[r²SCAN+rVV10] FeAuF6 (R-3, no. 148): net magnetic moment = 3.00 μB per formula unit
[HSE06] URhSn5 (P4/mmm, no. 123) (remark: another spin order may be lower): net magnetic moment = 2.77 μB per formula unit
[r2SCAN] RhV2S4 (C2/m): net magnetic moment = 0.00 μB per formula unit
[PBE] Li2FeRh2C2 (Pbam, no. 55): net magnetic moment = 0.00 μB per formula unit
[r²SCAN+rVV10] Cu2Ge2Te3 (P6_3/mmc, no. 194): net magnetic moment = 0.00 μB per formula unit
[PBE] Mn3(BO3)4 (R32, no. 155): net magnetic moment = 0.00 μB per formula unit
[r2SCAN] TiMoCu4Ag2 (P-4m2, no. 115) (remark: another spin order may be lower): net magnetic moment = 5.05 μB per formula unit
[PBE] PbSe (Pm-3m): net magnetic moment = 0.00 μB per formula unit
[r²SCAN+rVV10] Ba5CaIn2O2 (I4/mmm): net magnetic moment = 0.00 μB per formula unit
[r²SCAN+rVV10] NaLa2Sb2Se2I (P4/nmm): net magnetic moment = 0.00 μB per formula unit
[HISS] LiCrBr4 (P2/m) (remark: other calculations of this phase find no net moment): net magnetic moment = 3.0 μB per formula unit
[r2SCAN] In2MnNiO6 (P2_1/c, no. 14): net magnetic moment = 5.0 μB per formula unit
[r2SCAN] CdIrAsO6 (P-31c, no. 163): net magnetic moment = 0.00 μB per formula unit
[r2SCAN] RaGe6N8 (Imm2, no. 44): net magnetic moment = 0.00 μB per formula unit
[r²SCAN+rVV10] TlMnGaSe3 (P2_1/m, no. 11): net magnetic moment = 0.00 μB per formula unit
[r2SCAN] HgCd4O5 (I4/m, no. 87): net magnetic moment = 0.00 μB per formula unit
[r2SCAN] Ti4Pt4AlGe3 (P-43m, no. 215): net magnetic moment = 0.77 μB per formula unit
[r²SCAN+U] CrNb2O6 (P42/mnm): net magnetic moment = 0.00 μB per formula unit
[r2SCAN] MnAl2O4 spinel (Fd-3m, no. 227) (remark: in its own antiferromagnetic order): net magnetic moment = 0.00 μB per formula unit
[r2SCAN] Ba8SrAu4ReO16 (Pm) (remark: the magnetic order is undecided): net magnetic moment = 1.00 μB per formula unit
[r²SCAN+rVV10] CaFeC (P4/nmm, no. 129): net magnetic moment = 0.00 μB per formula unit
[r2SCAN] KPtUS3 (Cmcm, no. 63): net magnetic moment = 0.00 μB per formula unit
[HSE06] Ru3Al (Fm-3m, no. 225) (remark: another spin order may be lower): net magnetic moment = 2.88 μB per formula unit
[HSE06+D3(BJ)] Hf2VS4Se2 (C2/m, no. 12) (remark: another spin order may be lower): net magnetic moment = 1.00 μB per formula unit
[HSE06] cristobalite-type BAsO4 (I-4): net magnetic moment = 0.00 μB per formula unit
[r2SCAN] Ce2Ni4Ga3 (Cmce, no. 64): net magnetic moment = 0.00 μB per formula unit
[r2SCAN] Tm6Ta5C11 (R-3m) (remark: 4f moments left out): net magnetic moment = 0.00 μB per formula unit
[r2SCAN] Cd2GeAs4 (Pnma, no. 62): net magnetic moment = 0.00 μB per formula unit
[rev-vdW-DF2] CdCl2-type NiI2 (R-3m, no. 166) (remark: not the ground state): net magnetic moment = 1.99 μB per formula unit
[HSE06] Mg6OsS6O2 (I4/mmm, no. 139) (remark: another spin order may be lower): net magnetic moment = 2.00 μB per formula unit
[r2SCAN] Dy5SiS5 (Cm) (remark: 4f moments left out): net magnetic moment = 0.00 μB per formula unit
[r2SCAN] ZrGa2 (Fd-3m): net magnetic moment = 0.00 μB per formula unit